At the r²SCAN level, monoclinic Cu₃(OH)₂F₄ (space group P2₁/c, #14) shows an electron effective mass at 18° from c* of 6.8 mₑ, a me* at 18° from a of 22 mₑ and an effective mass of electrons along the crystallographic b axis of 29 mₑ.
According to r²SCAN, LiGeNO (space group Pmmn) has a static dielectric constant κ of 21.0.